First-principles data

crystal  symmetry  functional  result
orthorhombic Ag2GeSiTe4  #40  DFT (PBEsol)  volume of the unit cell 988.0 Å³; number of formula units Z 4
hexagonal dipotassium ditelluride (KTe)  #194  hybrid DFT (HSE06)  volume of the unit cell 342.0 Å³; number of atoms in the cell 8
TaGa2Ge2  Pmma  DFT (r2SCAN)  volume of the unit cell 1422 Å³; number of formula units Z 16
CaCu2O2  I41/amd  PET-MAD-S 1.6+D3(BJ) (machine-learned potential)  volume of the unit cell (20 atoms) 256.1 Å³
rhombohedral Tl4TbTe5  #166  r2SCAN+rVV10  volume of the unit cell (hexagonal axes) 999.3 Å³; number of atoms in the cell 30
monoclinic AlHfVO6  #14  DFT (r2SCAN)  volume of the unit cell (Z = 4) 350.6 Å³
rhombohedral BaTa2O3(AsO4)2  #155  DFT (r2SCAN)  volume of the unit cell (hexagonal axes) 701.3 Å³; number of atoms in the cell 48; volume per atom 14.61 Å³
ScPdSn  F-43m  MS2  volume of the unit cell (Z = 4) 256.3 Å³; volume per atom 21.36 Å³
K6Au2SeS3  R3  DFT (r2SCAN)  volume of the unit cell (hexagonal axes, 36 atoms) 1166 Å³; volume per atom 32.40 Å³
cubic TaNb3C4  #221  DFT (PBEsol)  volume of the unit cell 88.00 Å³; number of atoms in the cell 8; volume per atom 11.00 Å³
rhombohedral NaKNb2O6  #146  DFT (PBEsol)  volume of the unit cell (hexagonal axes) 377.2 Å³; number of formula units Z 3
rhombohedral indium (In)  #166  PET-OMat-S (machine-learned potential)  volume of the unit cell (hexagonal axes, 9 atoms) 249.1 Å³; volume per atom 27.68 Å³